DFT results

- rhombohedral Hg2Mg2SSe3 (space group No. 160): GGA-PBEsol unit cell volume (hexagonal axes) 638.5 Å³, number of formula units Z 3
- monoclinic CdCu2STe3Ti (space group No. 8): HSE conventional cell volume (16 atoms) 428.4 Å³
- orthorhombic Al2O5V (space group No. 63): r2SCAN+U+rVV10 unit cell volume (Z = 4) 319.0 Å³
- monoclinic SiSn7 (space group No. 8): GGA-PBEsol volume of the unit cell 520.4 Å³, number of formula units Z 2, volume per atom 32.52 Å³
- GeC3 (space group P-4m2): GGA-PBE volume of the conventional unit cell (Z = 1) 35.01 Å³
- monoclinic AlCu2O4Sc (space group No. 10): LDA unit-cell volume (Z = 1) 87.36 Å³
- hexagonal Ge3Y2Zn6 (space group No. 189): r²SCAN cell volume (Z = 1) 195.8 Å³
- cubic CdPtV6 (space group No. 200): r²SCAN cell volume V (Z = 1) 113.4 Å³, volume per atom 14.18 Å³
- Pb2SnMgTeS3 (space group P-1): GGA-PBEsol cell volume V 403.0 Å³, number of atoms in the cell 16, volume per atom 25.19 Å³
- orthorhombic Ba3Br5PSr (space group No. 44): GGA-PBEsol volume of the conventional unit cell (Z = 2) 735.0 Å³, volume per atom 36.75 Å³
- orthorhombic COZr2 (space group No. 51): LDA unit cell volume (Z = 2) 95.87 Å³, volume per atom 11.98 Å³
- monoclinic MgPb2S4Sn (space group No. 12): LDA unit cell volume 360.3 Å³, number of atoms in the cell 16, volume per atom 22.52 Å³
- rhombohedral Zn3TeO6 (trizinc tellurate) (space group No. 148): GGA-PBE volume of the unit cell (hexagonal axes) 706.8 Å³, number of formula units Z 6
- chalcopyrite zinc germanium diphosphide: r²SCAN volume of the unit cell 318.2 Å³, number of formula units Z 4
- rhombohedral ordered Mg0.5Zn0.5S0.5Se0.5 (space group No. 160): PET-OMAD-S (machine-learned potential) cell volume V (hexagonal axes) 215.7 Å³, number of atoms in the cell 12
- triclinic B6Cu7Se6 (space group No. 2): r²SCAN volume of the unit cell (Z = 2) 570.4 Å³
- tetragonal Ba3O7Pb2 (space group No. 139): GGA-PBEsol unit cell volume 401.9 Å³, number of atoms in the cell 24, volume per atom 16.75 Å³
- trigonal Te (space group P3221): PBEsol+D3 conventional cell volume 92.69 Å³, number of atoms in the cell 3
- orthorhombic Cu3NiRh (space group No. 44): r²SCAN volume of the unit cell 117.7 Å³, number of formula units Z 2, volume per atom 11.77 Å³
- KSbO2 (space group C2/c): r²SCAN unit cell volume 301.5 Å³, number of atoms in the cell 16, volume per atom 18.84 Å³
- cubic Al12Cu3Pt (space group No. 229): EAM (force field) cell volume (Z = 2) 495.2 Å³, volume per atom 15.48 Å³
- hexagonal Hf2N4V (space group No. 194): r²SCAN volume of the unit cell (14 atoms) 162.3 Å³
- Mn2PdIn (space group F-43m): GGA-PBEsol unit cell volume 243.8 Å³, number of formula units Z 4
- tetragonal MgPt5Si (space group No. 123): r²SCAN volume of the unit cell 107.5 Å³, number of atoms in the cell 7
- orthorhombic ZrGeO4 (zirconium orthogermanate) (space group No. 65): GGA-PBE unit cell volume (12 atoms) 137.7 Å³
- WMoIrPt (space group Pmmm): GGA-PBEsol unit cell volume 59.12 Å³, number of formula units Z 1
- tetragonal Bi2NiTi5 (space group No. 140): LDA volume of the conventional unit cell 545.0 Å³, number of atoms in the cell 32
- ScAlN2 (space group I-42d): PET-MAD-S 1.6 (machine-learned potential) cell volume V 197.2 Å³, number of formula units Z 4, volume per atom 12.32 Å³
- orthorhombic S4Tm2Zn (space group No. 62): r2SCAN+D4 cell volume V 639.0 Å³, number of atoms in the cell 28
- monoclinic copper difluoride: PET-MAD-S 1.6 (machine-learned potential) cell volume (6 atoms) 68.60 Å³
- YGaCl6 (space group R-3): r²SCAN unit cell volume (hexagonal axes) 586.0 Å³, number of atoms in the cell 24
- tetragonal AuBaGe2Li (space group No. 119): TM unit cell volume (10 atoms) 216.3 Å³, volume per atom 21.63 Å³